{"compound": "Ti6Sn5", "space_group": "P63/mmc", "method": "DFT-PBEsol", "conventional cell volume [Å³]": 412.5, "number of formula units Z": 2}
{"compound": "TlPbTeCl", "space_group": "R3m", "method": "PET-OMAD-S (machine-learned potential)", "conventional cell volume (hexagonal axes, Z = 3) [Å³]": 396.4, "volume per atom [Å³]": 33.04}
{"compound": "AlNiPtCo2Si", "space_group": "I2_12_12_1", "method": "DFT-PBEsol", "conventional cell volume (Z = 4) [Å³]": 317.9}
{"compound": "green phase CuYb2BaO5", "method": "HSE06+D3", "conventional cell volume (36 atoms) [Å³]": 461.9}
{"compound": "GeSi3", "space_group": "R-3", "method": "GFN1-xTB (tight binding)", "conventional cell volume (hexagonal axes) [Å³]": 498.9, "number of atoms in the cell": 24}
{"compound": "Sn2SiGeO8", "space_group": "C2", "method": "SevenNet-0 (machine-learned potential)", "conventional cell volume [Å³]": 423.4, "number of atoms in the cell": 24}
{"compound": "BaCdS2", "space_group": "Pnma", "method": "HSE06+D3", "conventional cell volume [Å³]": 406.1, "number of formula units Z": 4}
{"compound": "CaMg4Pd2", "space_group": "P42/mnm", "method": "DFT-PBEsol", "conventional cell volume (14 atoms) [Å³]": 290.1, "volume per atom [Å³]": 20.72}
{"compound": "Ga2Ti6S", "space_group": "Fm-3m", "method": "DFT-PBEsol", "conventional cell volume (Z = 4) [Å³]": 586.5}
{"compound": "BaCsBr3", "space_group": "Pnma", "method": "optPBE-vdW", "conventional cell volume (20 atoms) [Å³]": 837.4}
{"compound": "joséite-B (Bi4Te2S)", "method": "r2SCAN+D3(BJ)", "conventional cell volume (hexagonal axes) [Å³]": 686.5, "number of atoms in the cell": 21, "volume per atom [Å³]": 32.69}
{"compound": "VCr2Mn2Se6", "space_group": "R-3", "method": "DFT-r2SCAN", "conventional cell volume (hexagonal axes, 33 atoms) [Å³]": 655.1}
{"compound": "double perovskite TaCoCa2O6", "method": "r2SCAN+U", "conventional cell volume [Å³]": 220.6, "number of atoms in the cell": 20, "volume per atom [Å³]": 11.03}
{"compound": "Mn2NbSc", "space_group": "P4/mmm", "method": "SevenNet-0 (machine-learned potential)", "conventional cell volume [Å³]": 59.41, "number of atoms in the cell": 4}
{"compound": "Al3InS6", "space_group": "Cm", "method": "DFT-PBEsol", "conventional cell volume [Å³]": 397.8, "number of formula units Z": 2, "volume per atom [Å³]": 19.89}
{"compound": "In4GaP2As3", "space_group": "C2", "method": "r2SCAN+D3(BJ)-ATM", "conventional cell volume [Å³]": 516.1, "number of formula units Z": 2}
{"compound": "CrSrO2", "space_group": "Cmcm", "method": "DFT-r2SCAN", "conventional cell volume [Å³]": 233.1, "number of formula units Z": 4}
{"compound": "In2BiLaO6", "space_group": "R32", "method": "DFT-PBEsol", "conventional cell volume (hexagonal axes) [Å³]": 415.8, "number of atoms in the cell": 30, "volume per atom [Å³]": 13.86}
{"compound": "AgLi3Ge2O6", "space_group": "P2_1", "method": "DFT-HSE06", "conventional cell volume (24 atoms) [Å³]": 288.0}
{"compound": "Ga2Fe3Si4", "space_group": "Cmcm", "method": "DFT-r2SCAN", "conventional cell volume (Z = 4) [Å³]": 441.3, "volume per atom [Å³]": 12.26}
{"compound": "HoPrH2Br4", "space_group": "P-6m2", "method": "r2SCAN+rVV10", "conventional cell volume (Z = 1) [Å³]": 184.6}
{"compound": "Pd", "space_group": "Fm-3m", "method": "RPBE", "conventional cell volume (4 atoms) [Å³]": 63.16}
{"compound": "SnGe2Si5", "space_group": "Pm", "method": "DFT-r2SCAN", "conventional cell volume [Å³]": 179.1, "number of formula units Z": 1}
{"compound": "Al2CuNi", "space_group": "P-6m2", "method": "DFT (LDA)", "conventional cell volume (4 atoms) [Å³]": 49.43}
{"compound": "GeMg4O5", "space_group": "I4/mmm", "method": "MACE-MPA-0 (machine-learned potential)", "conventional cell volume (Z = 2) [Å³]": 215.2, "volume per atom [Å³]": 10.76}
{"compound": "ZnCaSrF6", "space_group": "P-31c", "method": "DFT-r2SCAN", "conventional cell volume (Z = 2) [Å³]": 278.5, "volume per atom [Å³]": 15.47}
{"compound": "Mg3GeN", "space_group": "Pm-3m", "method": "DFT-r2SCAN", "conventional cell volume (5 atoms) [Å³]": 75.65}
{"compound": "CoRh", "space_group": "P-6m2", "method": "MACE-MPA-0 (machine-learned potential)", "conventional cell volume [Å³]": 25.78, "number of atoms in the cell": 2}
{"compound": "CdI2", "space_group": "P4_2/nmc", "method": "r2SCAN+D4", "conventional cell volume (Z = 2) [Å³]": 250.0}
{"compound": "InGaTe2", "space_group": "I222", "method": "PET-OMat-S (machine-learned potential)", "conventional cell volume [Å³]": 500.3, "number of atoms in the cell": 16, "volume per atom [Å³]": 31.27}
{"compound": "NbN", "space_group": "P-62m", "method": "DFT-r2SCAN", "conventional cell volume (6 atoms) [Å³]": 68.76}
{"compound": "PbCdZnO3", "space_group": "P4mm", "method": "r2SCAN+rVV10", "conventional cell volume (Z = 2) [Å³]": 189.4}